DFT results

## IrRu2VO8 (space group Pm, monoclinic)
PET-OMat-S (machine-learned potential) results
unit cell volume (Z = 1): 128.0 Å³

## Pd8CuSr7F48 (space group P-1, triclinic)
r2SCAN results
unit-cell volume: 945.9 Å³
number of atoms in the cell: 64
volume per atom: 14.78 Å³

## GaCuIrNb (space group F-43m, cubic)
r2SCAN results
conventional cell volume (Z = 4): 233.9 Å³

## Mn2BaC2 (space group I4/mmm, tetragonal)
PBEsol results
cell volume V (10 atoms): 141.9 Å³
volume per atom: 14.19 Å³

## FeTl3I5 (space group P2_1/m, monoclinic)
r²SCAN+U+rVV10 results
cell volume V (54 atoms): 1996 Å³

## Nb2ScSi2 (space group I4/mmm, tetragonal)
r2SCAN results
unit cell volume (Z = 2): 178.9 Å³

## VRuCoPt (space group Pmmm)
MACE-MPA-0 (machine-learned potential) results
unit cell volume: 53.11 Å³
number of formula units Z: 1
volume per atom: 13.28 Å³

## matlockite-type SrClF (space group P4/nmm, tetragonal)
r2SCAN results
unit cell volume (6 atoms): 118.7 Å³

## Al3NiLuLa2Ge2 (space group Amm2, orthorhombic)
PBEsol results
unit cell volume: 365.1 Å³
number of atoms in the cell: 18
volume per atom: 20.28 Å³

## Co2PdTe6 (space group P-31m)
r²SCAN+rVV10 results
unit-cell volume (Z = 1): 207.9 Å³
volume per atom: 23.10 Å³

## Rh2V3 (space group C2/c, monoclinic)
PBEsol results
cell volume V: 264.6 Å³
number of atoms in the cell: 20

## TiO2-B
PET-OMat-S (machine-learned potential) results
cell volume V: 293.5 Å³
number of formula units Z: 8
volume per atom: 12.23 Å³

## PbAlLa2 (space group Amm2, orthorhombic)
r2SCAN results
unit cell volume (Z = 2): 254.3 Å³
volume per atom: 31.79 Å³

## Ca3LaSn12 (space group P4/mmm)
r2SCAN results
conventional cell volume: 429.8 Å³
number of formula units Z: 1

## SrO (space group P63/mmc)
r2SCAN results
unit cell volume (Z = 2): 68.76 Å³
volume per atom: 17.19 Å³

## Rb4NaLu3Ta2O12 (space group P2221)
r²SCANh results
cell volume: 736.1 Å³
number of atoms in the cell: 44
volume per atom: 16.73 Å³

## Pt3IrSc2 (space group R-3m, rhombohedral)
r2SCAN results
unit cell volume (hexagonal axes): 308.9 Å³
number of atoms in the cell: 18

## Ga2InAs3 (space group I-4m2, tetragonal)
r2SCAN results
cell volume V (12 atoms): 294.9 Å³

## Mo2MgSi2 (space group P4/mbm, tetragonal)
PBEsol results
unit cell volume (10 atoms): 143.8 Å³

## Mo4Nb2WNi (space group P4/mmm, tetragonal)
PBE results
cell volume (8 atoms): 126.8 Å³

## In2Au2Mg2Sr (space group R-3m, rhombohedral)
PBEsol results
volume of the conventional unit cell (hexagonal axes, 21 atoms): 496.2 Å³

## Au2TeS (space group Cmc2_1, orthorhombic)
optPBE-vdW results
remark: doubtful: it relaxed to a cell whose proportions differ from the given one's by over 8%
unit cell volume: 415.4 Å³
number of formula units Z: 4

## YInGa4Al2N8 (space group Cm)
MACE-MPA-0 (machine-learned potential) results
cell volume: 404.2 Å³
number of formula units Z: 2

## Pt2RhRu3 (space group P3m1, trigonal)
MACE-MPA-0 (machine-learned potential) results
cell volume V (6 atoms): 86.93 Å³